DFT results

- AlSiSe3 [P-31m]: HSE06 hybrid DFT computed band gap 2.52 eV
- K2Zn2TeO6 [C2/m]: r2SCAN meta-GGA mean electron mass 0.43 m_e
- In(NO3)3 [R-3c], start: r²SCAN: derived from DFT (r2SCAN) band gap of the r2SCAN run from which G0W0 starts 3.84 eV
- CuAuGa2Se4 [I-42m]: r2SCAN meta-GGA interband ε2 (3 eV) 5.1, interband ε2 (5 eV) 9.5
- W5NiIr4 [P4/mmm]: r2SCAN meta-GGA volume 14.6 Å³/atom
- Ru2TeSe3 [Pm]: r2SCAN+rVV10 sunlight absorbed by an opaque piece 52 %, daylight through a 10 nm film 25 %, width of hyperbolic range 0.00 eV, mean interband ε2 from 800 to 2500 nm 15
- SrTaF7 [P21/m], H interstitial: r2SCAN with HSE06 band edges transition level above valence band (+1/-1) 5.90 eV, transition level below conduction band (+1/-1) 1.95 eV
- Hg2GeSiAs4 [I-4], Li on Hg's site, site 2c at 0 0.5 0.25: r2SCAN+rVV10 with HSE06 band edges transition level above valence band (0/-1) 0.04 eV, transition level below conduction band (0/-1) 0.05 eV
- CsRb2Br3 [P-3m1]: N12 elastic constant C13 8.36 GPa, elastic constant C33 17.17 GPa, elastic constant C44 8.49 GPa, Poisson's ratio (Hill average) 0.269, longitudinal speed of sound in a polycrystal 2.372 km/s, transverse speed of sound in a polycrystal 1.334 km/s
- ThRh4B4 [P42/nmc]: r2SCAN meta-GGA states at the Fermi level 0.35 per eV per atom
- V7Au [Pm-3]: r2SCAN meta-GGA colour CIELAB (L*) 82, colour CIELAB (a*) 3, colour CIELAB (b*) 4, colour CIELAB (C*) 4
- MgMnGa2O6 [R3], (11-20) surface, ending in O over O, O and MgMnGa2, from the bulk band edges: HSE06 hybrid DFT surface ionization energy 8.66 eV
- HfRhCoIn [I-4m2]: PBEsol+DMFT largest lasting moment of a d shell in the paramagnet 0.655 μB, largest instantaneous moment of a d shell 1.508 μB
- RbHg3Br7 [C2/m]: r2SCAN+rVV10 elastic constant (C44) 6.1 GPa, elastic constant (C55) 10.3 GPa, elastic constant (C66) 7.6 GPa, elastic constant (C15) -2.4 GPa, elastic constant (C25) 1.4 GPa, elastic constant (C35) -4.6 GPa
- ordered CaTa0.5Nb0.5O2F [Pm]: r2SCAN meta-GGA net moment 0.00 μB/atom
- Sr2YNi2GaO7 [Ima2]: r2SCAN+U mean Bader charge (Sr) 1.60 e, mean Bader charge (Y) 2.23 e, mean Bader charge (Ni) 1.22 e, mean Bader charge (Ga) 1.87 e, mean Bader charge (O) -1.39 e
- ordered Ba0.25Sr0.75Cl2 [Pm-3m]: HSE06 hybrid DFT computed band gap 6.59 eV
- SrCa2YPd [P4/mmm]: r2SCAN meta-GGA electrons per atom (filled shells, Y 4d) 2.1, band centre from the Fermi level (filled shells, Y 4d) -1.26 eV, electrons per atom (filled shells, Pd 4d) 9.5, band centre from the Fermi level (filled shells, Pd 4d) -3.59 eV
- BaCa2Mg [Fm-3m]: PET-OMat-S (machine-learned potential) volume 38.6 Å³/atom
- Ca2PdZn3Ga4 [P-4m2]: r2SCAN meta-GGA states at the Fermi level 0.39 per eV per atom
- Ni2Rh7Ir2 [P-1]: r2SCAN meta-GGA elastic constant (C24) -19.0 GPa, elastic constant (C25) 13.0 GPa, elastic constant (C26) 32.6 GPa, elastic constant (C34) 29.3 GPa, elastic constant (C35) 9.9 GPa, elastic constant (C36) -23.5 GPa
- double perovskite LiLa2TaO6: r2SCAN meta-GGA computed least direct gap 4.55 eV
- HfMn2Pd9 [P4/mmm]: r2SCAN meta-GGA nearest neighbours (Mn–Pd) 2.74 Å, nearest neighbours (Pd–Pd) 2.76 Å, nearest neighbours (Hf–Pd) 2.79 Å
- ScPt5P [P4/mmm]: r2SCAN meta-GGA (remark: metallic, and in good metals electrons carry most of the heat) electronic thermal conductivity by Wiedemann Franz at 300 K 45 W/(m K), bulk over shear modulus 2.88, longitudinal sound speed 4.53 km/s, transverse sound speed 2.21 km/s, mean sound speed 2.48 km/s, Debye temperature 296 K, minimum lattice thermal conductivity 0.80 W/(m K)